## Ni4Zn3Al6Si (P63/mmc)
r²SCAN results
relative mass increase Δm/m0 for the first Al uptake step: 26.1 %